First-principles data

Crystal, Symmetry, Functional, Remark, Result
Fe12LaB6, R-3m, DFT-r2SCAN, -, density 7.13 g/cm³; energy above competing phases 78 meV/atom; cohesive energy 5.27 eV/atom; states at Fermi level 0.61 per eV per atom
MgBaO2, Pnma, DFT-r2SCAN, -, density 5.39 g/cm³; energy above competing phases 101 meV/atom; cohesive energy 5.12 eV/atom
WZr2O7, P1, r²SCAN+rVV10, -, density 6.52 g/cm³; energy above competing phases 191 meV/atom; cohesive energy 7.05 eV/atom
In4Tm3Li, Im-3m, DFT-r2SCAN, -, density 8.28 g/cm³; energy above competing phases 19 meV/atom; states at Fermi level 0.54 per eV per atom
La12Rh6In, Im-3, DFT-r2SCAN, -, density 7.14 g/cm³
Bi2Sn2Te5, P-3m1, r²SCAN+rVV10, -, density 7.11 g/cm³; energy above competing phases 3 meV/atom; cohesive energy 3.00 eV/atom
HfInAuO5, R3m, DFT-r2SCAN, -, density 9.51 g/cm³; energy above competing phases 329 meV/atom; cohesive energy 5.03 eV/atom; states at Fermi level 0.31 per eV per atom
ZrMn2, P63/mmc, DFT-r2SCAN, -, density 6.68 g/cm³; energy above competing phases -69 meV/atom; cohesive energy 4.21 eV/atom; states at Fermi level 0.49 per eV per atom
FeCrV2, Fm-3m, DFT-r2SCAN, "doubtful: a missing or small moment may come from starting with too little spin, or none", density 7.407 g/cm³; mean distance to the nearest neighbour 2.481 Å; lattice constant a 5.729 Å; mean distance from the Cr site to its 8 nearest neighbours 2.481 Å
Ca3BiI3, I4132, r²SCAN+rVV10, -, density 4.56 g/cm³; energy above competing phases -13 meV/atom; cohesive energy 3.53 eV/atom
Ba2CaWO6, I4/m, r²SCAN+U, -, density 6.65 g/cm³; energy above competing phases -71 meV/atom
CdSiF6, R-3, DFT-r2SCAN, -, density 4.298 g/cm³; mean distance to the nearest neighbour 1.761 Å; lattice constant a 4.999 Å; lattice constant c 13.63 Å; mean distance from the Cd site to its 6 nearest neighbours 2.235 Å